Computed values

As8Te9 (R-3m)
functional: HSE06 with spin–orbit coupling
intrinsic σ/τ at 300 K: 3.6 ×10¹⁸ per Ω m s
intrinsic σ/τ at 600 K: 5.3 ×10¹⁸ per Ω m s
intrinsic σ/τ at 900 K: 7.7 ×10¹⁸ per Ω m s

2H-MoS₂ (#194)
functional: r2SCAN with spin–orbit coupling
remark: The undoped crystal's own electrons and holes change the coefficient by 10 μV/K or more up to 10¹⁸ per cm³ at 900 K, and the second set's often at heavier doping and lower temperature too. Those values hang on the gap, and on giving electrons and holes the same relaxation time. r2SCAN usually makes a gap too narrow. HSE06 gives these bands a gap of 1.42 eV
intrinsic σ/τ at 600 K: 0.00044 ×10¹⁸ per Ω m s
intrinsic σ/τ at 900 K: 0.022 ×10¹⁸ per Ω m s

LiSrAs (#62)
functional: HSE06 with spin–orbit coupling
intrinsic σ/τ at 900 K: 0.00019 ×10¹⁸ per Ω m s

HgCdSe2 (Pmn21)
functional: r2SCAN with spin–orbit coupling
remark: The undoped crystal's own electrons and holes change the coefficient by 10 μV/K or more up to 10¹⁸ per cm³ at 300 K, up to 10¹⁹ at 600 K and up to 10²⁰ at 900 K, and the second set's often at heavier doping and lower temperature too. Those values, of which some even have their sign reversed, hang on the gap, and on giving electrons and holes the same relaxation time. r2SCAN usually makes a gap too narrow. HSE06 gives these bands a gap of 0.56 eV
intrinsic σ/τ at 300 K: 0.10 ×10¹⁸ per Ω m s
intrinsic σ/τ at 600 K: 0.66 ×10¹⁸ per Ω m s
intrinsic σ/τ at 900 K: 1.6 ×10¹⁸ per Ω m s

SnGe₄Te₄Se (#160)
functional: r2SCAN with spin–orbit coupling
remark: The undoped crystal's own electrons and holes change the coefficient by 10 μV/K or more up to 10¹⁸ per cm³ at 600 K and up to 10¹⁹ at 900 K, and the second set's often at heavier doping and lower temperature too. Those values hang on the gap, and on giving electrons and holes the same relaxation time. r2SCAN usually makes a gap too narrow. HSE06 gives these bands a gap of 0.61 eV
intrinsic σ/τ at 300 K: 0.00043 ×10¹⁸ per Ω m s
intrinsic σ/τ at 600 K: 0.13 ×10¹⁸ per Ω m s
intrinsic σ/τ at 900 K: 1.1 ×10¹⁸ per Ω m s

SrSnTa₂O₇ (#119)
functional: r2SCAN with spin–orbit coupling
remark: The undoped crystal's own electrons and holes change the coefficient by 10 μV/K or more up to 10¹⁸ per cm³ at 600 K and up to 10¹⁹ at 900 K, and the second set's often at heavier doping and lower temperature too. Those values, of which some even have their sign reversed, hang on the gap, and on giving electrons and holes the same relaxation time. r2SCAN usually makes a gap too narrow. HSE06 gives these bands a gap of 1.33 eV
intrinsic σ/τ at 600 K: 0.0068 ×10¹⁸ per Ω m s
intrinsic σ/τ at 900 K: 0.11 ×10¹⁸ per Ω m s

GeSeS (#25)
functional: HSE06 with spin–orbit coupling
undoped electrical conductivity over relaxation time along the a axis at 600 K: 0.0019 ×10¹⁸ per Ω m s
undoped electrical conductivity over relaxation time along the a axis at 900 K: 0.065 ×10¹⁸ per Ω m s
b-axis electrical conductivity per relaxation time σ/τ of the undoped material at 600 K: 0.00068 ×10¹⁸ per Ω m s
b-axis electrical conductivity per relaxation time σ/τ of the undoped material at 900 K: 0.025 ×10¹⁸ per Ω m s
c-axis electrical conductivity per relaxation time σ/τ of the undoped material at 600 K: 0.00068 ×10¹⁸ per Ω m s
c-axis electrical conductivity per relaxation time σ/τ of the undoped material at 900 K: 0.024 ×10¹⁸ per Ω m s

BaLaAgTe2Se (Cmcm)
functional: HSE06 with spin–orbit coupling
undoped electrical conductivity over relaxation time along the a axis at 900 K: 0.0010 ×10¹⁸ per Ω m s
b-axis electrical conductivity per relaxation time σ/τ of the undoped material at 900 K: 0.00067 ×10¹⁸ per Ω m s
c-axis electrical conductivity per relaxation time σ/τ of the undoped material at 900 K: 0.00029 ×10¹⁸ per Ω m s

Ca₂MgSbN (#123)
functional: HSE06 with spin–orbit coupling
undoped electrical conductivity over relaxation time along the a axis at 300 K: 0.45 ×10¹⁸ per Ω m s
undoped electrical conductivity over relaxation time along the a axis at 600 K: 1.6 ×10¹⁸ per Ω m s
undoped electrical conductivity over relaxation time along the a axis at 900 K: 2.9 ×10¹⁸ per Ω m s
c-axis electrical conductivity per relaxation time σ/τ of the undoped material at 300 K: 0.72 ×10¹⁸ per Ω m s
c-axis electrical conductivity per relaxation time σ/τ of the undoped material at 600 K: 2.7 ×10¹⁸ per Ω m s
c-axis electrical conductivity per relaxation time σ/τ of the undoped material at 900 K: 5.3 ×10¹⁸ per Ω m s

Pd₃Bi₂S₂ (#199)
functional: r2SCAN with spin–orbit coupling
remark: The undoped crystal's own electrons and holes change the coefficient by 10 μV/K or more up to 10²¹ per cm³ at 300 K, up to 10²¹ at 600 K and up to 10²¹ at 900 K, and the second set's often at heavier doping and lower temperature too. Those values, of which some even have their sign reversed, hang on the overlap, and on giving electrons and holes the same relaxation time. r2SCAN can close a real gap
intrinsic σ/τ at 300 K: 150 ×10¹⁸ per Ω m s
intrinsic σ/τ at 600 K: 150 ×10¹⁸ per Ω m s
intrinsic σ/τ at 900 K: 150 ×10¹⁸ per Ω m s

AlSb (F-43m)
functional: HSE06 with spin–orbit coupling
intrinsic σ/τ at 900 K: 0.00083 ×10¹⁸ per Ω m s

CsCl-type IrGa
functional: r2SCAN with spin–orbit coupling
remark: The undoped crystal's own electrons and holes change the coefficient by 10 μV/K or more up to 10²¹ per cm³ at 300 K, up to 10²¹ at 600 K and up to 10²¹ at 900 K, and the second set's often at heavier doping and lower temperature too. Those values, of which some even have their sign reversed, hang on the overlap, and on giving electrons and holes the same relaxation time
intrinsic σ/τ at 300 K: 470 ×10¹⁸ per Ω m s
intrinsic σ/τ at 600 K: 470 ×10¹⁸ per Ω m s
intrinsic σ/τ at 900 K: 470 ×10¹⁸ per Ω m s

enargite-type Cu₃SbS₄
functional: r2SCAN with spin–orbit coupling
remark: The undoped crystal's own electrons and holes change the coefficient by 10 μV/K or more up to 10²⁰ per cm³ at 300 K, up to 10²⁰ at 600 K and up to 10²¹ at 900 K, and the second set's often at heavier doping and lower temperature too. Those values, of which some even have their sign reversed, hang on the gap, and on giving electrons and holes the same relaxation time. r2SCAN usually makes a gap too narrow. HSE06 gives these bands a gap of 0.49 eV
intrinsic σ/τ at 300 K: 1.1 ×10¹⁸ per Ω m s
intrinsic σ/τ at 600 K: 4.0 ×10¹⁸ per Ω m s
intrinsic σ/τ at 900 K: 8.4 ×10¹⁸ per Ω m s

Ag2MgSnSe4 (I-4)
functional: r2SCAN with spin–orbit coupling
remark: The undoped crystal's own electrons and holes change the coefficient by 10 μV/K or more up to 10¹⁹ per cm³ at 900 K, and the second set's often at heavier doping and lower temperature too. Those values hang on the gap, and on giving electrons and holes the same relaxation time. r2SCAN usually makes a gap too narrow. HSE06 gives these bands a gap of 1.27 eV
undoped electrical conductivity over relaxation time along the a axis at 600 K: 0.0029 ×10¹⁸ per Ω m s
undoped electrical conductivity over relaxation time along the a axis at 900 K: 0.063 ×10¹⁸ per Ω m s
c-axis electrical conductivity per relaxation time σ/τ of the undoped material at 600 K: 0.0032 ×10¹⁸ per Ω m s
c-axis electrical conductivity per relaxation time σ/τ of the undoped material at 900 K: 0.068 ×10¹⁸ per Ω m s

Pd(NO3)2 (P21/c)
functional: r2SCAN with spin–orbit coupling
intrinsic σ/τ at 900 K: 0.00017 ×10¹⁸ per Ω m s

BiIrS (P213)
functional: HSE06 with spin–orbit coupling
intrinsic σ/τ at 600 K: 0.00012 ×10¹⁸ per Ω m s
intrinsic σ/τ at 900 K: 0.011 ×10¹⁸ per Ω m s